First-principles data

r2SCAN+U run on lead manganese tungstate (Pb2MnWO6) (space group No. 225) finished: tungsten 5d occupation number per atom = 3.0, centroid of the occupied W 5d PDOS (E_VBM = 0) = -5.68 eV, oxygen 2p occupation number per atom = 5.0, centroid of the occupied O 2p PDOS (E_VBM = 0) = -3.72 eV
r2SCAN+U run on KMn3FeO8 (space group Cm) finished: oxygen 2p occupation number per atom = 5.0, centroid of the occupied O 2p PDOS (E_VBM = 0) = -3.26 eV
r2SCAN meta-GGA run on BaPd2Ga5 (space group No. 71) finished: barium 5p occupation number per atom = 5.9, Ba 5p-band center vs. EF (occupied states) = -13.42 eV, palladium 4d occupation number per atom = 9.2, Pd 4d-band center vs. EF (occupied states) = -3.81 eV, gallium 4s occupation number per atom = 1.2, Ga 4s-band center vs. EF (occupied states) = -6.18 eV
r2SCAN meta-GGA run on Ni5ZnTe (space group P4/mmm) finished: tellurium 5p occupation number per atom = 4.3, Te 5p-band center vs. EF (occupied states) = -5.25 eV
r2SCAN meta-GGA run on Ca3ZnGe5O14 (space group No. 150) finished: oxygen 2p occupation number per atom = 5.1, centroid of the occupied O 2p PDOS (E_VBM = 0) = -2.97 eV
r2SCAN+U+rVV10 run on InCrSbF6 (space group No. 1) finished: antimony 5s occupation number per atom = 1.7, centroid of the occupied Sb 5s PDOS (E_VBM = 0) = -7.33 eV, antimony 5p occupation number per atom = 1.2, centroid of the occupied Sb 5p PDOS (E_VBM = 0) = -5.95 eV, fluorine 2p occupation number per atom = 5.6, centroid of the occupied F 2p PDOS (E_VBM = 0) = -5.43 eV
r2SCAN meta-GGA run on Mg4Ir2InSi (space group No. 187) finished: iridium 5d occupation number per atom = 8.5, Ir 5d-band center vs. EF (occupied states) = -2.58 eV, indium 5s occupation number per atom = 1.4, In 5s-band center vs. EF (occupied states) = -6.25 eV, indium 5p occupation number per atom = 2.8, In 5p-band center vs. EF (occupied states) = -3.15 eV
r2SCAN meta-GGA run on Sc2Pt4AlSi3 (space group No. 115) finished: silicon 3p occupation number per atom = 3.0, Si 3p-band center vs. EF (occupied states) = -4.44 eV
r2SCAN+rVV10 run on CsC6HO4Cl2·2H2O (space group No. 14) finished: cesium 5p occupation number per atom = 6.0, centroid of the occupied Cs 5p PDOS (E_VBM = 0) = -6.78 eV, hydrogen 1s occupation number per atom = 0.4, centroid of the occupied H 1s PDOS (E_VBM = 0) = -8.06 eV, carbon 2p occupation number per atom = 2.2, centroid of the occupied C 2p PDOS (E_VBM = 0) = -5.95 eV
r2SCAN meta-GGA run on Zn4SeS3 (space group R3m) finished: zinc 3d occupation number per atom = 10, centroid of the occupied Zn 3d PDOS (E_VBM = 0) = -6.50 eV, selenium 4p occupation number per atom = 5.2, centroid of the occupied Se 4p PDOS (E_VBM = 0) = -2.48 eV, sulfur 3p occupation number per atom = 5.2, centroid of the occupied S 3p PDOS (E_VBM = 0) = -3.02 eV
r2SCAN meta-GGA run on Mo3Mn3B4 (space group No. 38) finished: molybdenum 4d occupation number per atom = 5.2, Mo 4d-band center vs. EF (occupied states) = -3.49 eV, manganese 3d occupation number per atom = 5.7, Mn 3d-band center vs. EF (occupied states) = -2.51 eV, boron 2p occupation number per atom = 2.6, B 2p-band center vs. EF (occupied states) = -4.54 eV
r2SCAN meta-GGA run on LaPt4GaAl2 (space group No. 166) finished: gallium 4s occupation number per atom = 1.1, Ga 4s-band center vs. EF (occupied states) = -8.26 eV, gallium 4p occupation number per atom = 2.2, Ga 4p-band center vs. EF (occupied states) = -5.46 eV, aluminum 3p occupation number per atom = 2.2, Al 3p-band center vs. EF (occupied states) = -4.02 eV
r2SCAN meta-GGA run on V3Sb2S6 (space group No. 193) finished: antimony 5s occupation number per atom = 1.9, Sb 5s-band center vs. EF (occupied states) = -9.03 eV, antimony 5p occupation number per atom = 2.8, Sb 5p-band center vs. EF (occupied states) = -3.19 eV, vanadium 3d occupation number per atom = 3.9, V 3d-band center vs. EF (occupied states) = -2.46 eV
r2SCAN meta-GGA run on Ba4Sn2F (space group No. 139) finished: fluorine 2p occupation number per atom = 5.7, F 2p-band center vs. EF (occupied states) = -7.19 eV
r2SCAN meta-GGA run on BaFe3As3 (space group P21/m) finished: barium 5p occupation number per atom = 6.0, Ba 5p-band center vs. EF (occupied states) = -13.88 eV, iron 3d occupation number per atom = 6.7, Fe 3d-band center vs. EF (occupied states) = -2.92 eV, arsenic 4s occupation number per atom = 1.8, As 4s-band center vs. EF (occupied states) = -11.19 eV
r2SCAN meta-GGA run on Zn2InSn2 (space group No. 127) finished: tin 5s occupation number per atom = 1.8, Sn 5s-band center vs. EF (occupied states) = -6.71 eV, tin 5p occupation number per atom = 2.7, Sn 5p-band center vs. EF (occupied states) = -3.23 eV
r2SCAN+rVV10 run on NiCoMnS3 (space group No. 11) finished: nickel 3d occupation number per atom = 8.7, Ni 3d-band center vs. EF (occupied states) = -2.37 eV, cobalt 3d occupation number per atom = 7.6, Co 3d-band center vs. EF (occupied states) = -2.65 eV, manganese 3d occupation number per atom = 5.5, Mn 3d-band center vs. EF (occupied states) = -3.22 eV
r2SCAN meta-GGA run on Rb2NaTiOF5 (space group No. 107) finished: fluorine 2p occupation number per atom = 5.7, centroid of the occupied F 2p PDOS (E_VBM = 0) = -2.41 eV
r2SCAN meta-GGA run on SrCrTeO6 (space group No. 149) finished: oxygen 2p occupation number per atom = 5.0, centroid of the occupied O 2p PDOS (E_VBM = 0) = -3.05 eV
r2SCAN meta-GGA run on MgZn2O3 (space group No. 9) finished: zinc 3d occupation number per atom = 9.9, centroid of the occupied Zn 3d PDOS (E_VBM = 0) = -4.33 eV, oxygen 2p occupation number per atom = 5.4, centroid of the occupied O 2p PDOS (E_VBM = 0) = -2.52 eV
r2SCAN meta-GGA run on BaScGe (space group P4/nmm) finished: barium 5p occupation number per atom = 6.0, Ba 5p-band center vs. EF (occupied states) = -14.47 eV, scandium 3d occupation number per atom = 1.8, Sc 3d-band center vs. EF (occupied states) = -1.75 eV, germanium 4s occupation number per atom = 1.5, Ge 4s-band center vs. EF (occupied states) = -8.41 eV
r2SCAN meta-GGA run on YNi5Al7 (space group No. 44) finished: yttrium 4d occupation number per atom = 2.5, Y 4d-band center vs. EF (occupied states) = -2.61 eV, nickel 3d occupation number per atom = 8.9, Ni 3d-band center vs. EF (occupied states) = -2.15 eV, aluminum 3p occupation number per atom = 2.3, Al 3p-band center vs. EF (occupied states) = -3.83 eV
r2SCAN meta-GGA run on Zr2Pd5Pt (space group No. 55) finished: zirconium 4d occupation number per atom = 2.8, Zr 4d-band center vs. EF (occupied states) = -4.25 eV, palladium 4d occupation number per atom = 9.2, Pd 4d-band center vs. EF (occupied states) = -4.25 eV, platinum 5d occupation number per atom = 9.0, Pt 5d-band center vs. EF (occupied states) = -4.53 eV
r2SCAN+rVV10 run on C10H12N4O5 (space group No. 2) finished: carbon 2p occupation number per atom = 2.5, centroid of the occupied C 2p PDOS (E_VBM = 0) = -5.04 eV, hydrogen 1s occupation number per atom = 0.6, centroid of the occupied H 1s PDOS (E_VBM = 0) = -6.68 eV, oxygen 2p occupation number per atom = 4.8, centroid of the occupied O 2p PDOS (E_VBM = 0) = -2.65 eV
r2SCAN meta-GGA run on ZrCo4Pd (space group F-43m) finished: zirconium 4d occupation number per atom = 3.2, Zr 4d-band center vs. EF (occupied states) = -2.71 eV, cobalt 3d occupation number per atom = 7.7, Co 3d-band center vs. EF (occupied states) = -2.86 eV, palladium 4d occupation number per atom = 9.3, Pd 4d-band center vs. EF (occupied states) = -3.31 eV
r2SCAN meta-GGA run on Pt6Cu5In (space group P2/m) finished: platinum 5d occupation number per atom = 9.1, Pt 5d-band center vs. EF (occupied states) = -3.00 eV, copper 3d occupation number per atom = 9.7, Cu 3d-band center vs. EF (occupied states) = -2.30 eV, indium 5s occupation number per atom = 1.1, In 5s-band center vs. EF (occupied states) = -6.91 eV
r2SCAN+U+rVV10 run on Cs2CuNiCl6 (space group No. 139) finished: chlorine 3p occupation number per atom = 5.6, centroid of the occupied Cl 3p PDOS (E_VBM = 0) = -1.49 eV
r2SCAN meta-GGA run on Sc3Zr2 (space group No. 166) finished: scandium 3d occupation number per atom = 1.8, Sc 3d-band center vs. EF (occupied states) = -0.99 eV, zirconium 4d occupation number per atom = 3.2, Zr 4d-band center vs. EF (occupied states) = -1.21 eV
r2SCAN meta-GGA run on Sc2IrGe2 (space group No. 12) finished: scandium 3d occupation number per atom = 1.8, Sc 3d-band center vs. EF (occupied states) = -2.22 eV, iridium 5d occupation number per atom = 8.1, Ir 5d-band center vs. EF (occupied states) = -3.15 eV, germanium 4s occupation number per atom = 1.4, Ge 4s-band center vs. EF (occupied states) = -9.30 eV
r2SCAN+rVV10 run on TiTeSe (space group No. 156) finished: titanium 3d occupation number per atom = 2.8, Ti 3d-band center vs. EF (occupied states) = -2.78 eV, tellurium 5s occupation number per atom = 1.9, Te 5s-band center vs. EF (occupied states) = -11.25 eV, tellurium 5p occupation number per atom = 4.3, Te 5p-band center vs. EF (occupied states) = -2.81 eV
r2SCAN+rVV10 run on C7H4N2O2Se (space group No. 4) finished: nitrogen 2p occupation number per atom = 2.7, centroid of the occupied N 2p PDOS (E_VBM = 0) = -4.89 eV, selenium 4p occupation number per atom = 3.6, centroid of the occupied Se 4p PDOS (E_VBM = 0) = -3.22 eV
r2SCAN meta-GGA run on Ba3LaB24 (space group No. 123) finished: boron 2p occupation number per atom = 2.5, B 2p-band center vs. EF (occupied states) = -4.87 eV